formula & space group & case & theory & remark & result \\
\hline
Zr$_2$PdGe$_2$ & C2/m & neutral germanium vacancy (V$_\text{Ge}$) (next to 1 Ge, 3 Pd and 5 Zr), 30-site supercell, all Δμ = 0 relative to the elemental phases & r²SCAN & - & E$_f$ 1.8 eV \\
BaCa(CO3)2 & P321 & holes & HSE06+SOC & - & absolute Seebeck coefficient S(T = 300 K) at doping level N = 1e+18 cm⁻³ 694 uV/K; absolute Seebeck coefficient S(T = 300 K) at doping level N = 1e+19 cm⁻³ 496 uV/K; absolute Seebeck coefficient S(T = 300 K) at doping level N = 1e+20 cm⁻³ 299 uV/K; absolute Seebeck coefficient S(T = 300 K) at doping level N = 1e+21 cm⁻³ 121 uV/K \\
Sc$_5$Ge$_2$Bi & I4/mcm & - & r²SCAN & - & Sc 3d partial density of states at the Fermi level per eV per Sc atom 0.95; Ge 4s partial density of states at the Fermi level per eV per Ge atom 0.004; Ge 4p partial density of states at the Fermi level per eV per Ge atom 0.13; Bi 6s partial density of states at the Fermi level per eV per Bi atom 0.003; Bi 6p partial density of states at the Fermi level per eV per Bi atom 0.043 \\
NiGaCrO4 & Imma & - & r²SCAN+U & - & shear modulus 89.1 GPa; Young's modulus of elasticity 235 GPa; ν 0.32; density 5.74 g cm⁻³; bulk modulus −V(∂P/∂V) 214 GPa; universal elastic anisotropy index 0.15 \\
Tl3Er3PaS8 & R-3m & - & HSE & 4f levels left out & calculated minimum direct band gap 1.84 eV \\
Co$_2$TaTe$_3$ & P2$_1$/m & - & r²SCAN+rVV10 & - & Bader volume averaged over Co sites 12.8 Å3; Bader volume averaged over Ta sites 14.7 Å3; Bader volume averaged over Te sites 32.4 Å3 \\
Cu2CdSnSTe3 & Cm & at 1.5 GPa & GGA-PBEsol & - & calculated band gap 0.0 eV \\
Fe$_8$Co$_2$Si (100) & C2/m & slab thickness = 6.9 Å & GGA-PBEsol & - & density of states N(E) averaged over approximately E$_F$ ± 0.2 eV 0.980 states/eV per atom; spin polarization around the Fermi energy -32.56 %; maximum local spin moment 2.732 μB \\
ScZrCo$_4$ & F$\bar{4}$3m & - & r²SCAN & - & density 7.50 g cm⁻³ \\
Ba6Ga2O8(O2) & I4/m & - & r²SCAN & - & density 5.80 g cm⁻³; energy above the lowest-energy combination of other phases 28 meV per atom; cohesive energy 5.12 eV per atom \\
NaHS & P2$_1$/m & using the NaHSe cell parameters & GGA-PBEsol & - & minimum optical phonon frequency ω$_{min}$ at the Γ point (imaginary modes negative) 72.59 1/cm \\
BaHgMnBr$_4$ & P2$_1$/m & - & r²SCAN+U+rVV10 & - & calculated minimum direct band gap 3.46 eV; calculated band gap with SOC 3.34 eV \\
YCo2Al & Pmma & - & r²SCAN & - & magnetisation μ$_{0M}$ 0.56 T; spin polarisation at the Fermi level -30 % \\
K3MoO3(PO4) & C2/m & at 300 K & r²SCAN & - & cubic anharmonic force as a percentage of the harmonic force at classical thermal displacements 16 \\
CaSb$_2$ & Pnma & - & r²SCAN+rVV10 & - & NN Sb–Sb separation 2.90 Å; shortest Ca–Sb bond length 3.29 Å \\
Ni2RuInB & P4/mmm & - & r²SCAN & - & shear modulus 94.2 GPa; Young's modulus of elasticity 244 GPa; ν 0.30; density 9.23 g cm⁻³; bulk modulus −V(∂P/∂V) 201 GPa; universal elastic anisotropy index 0.56 \\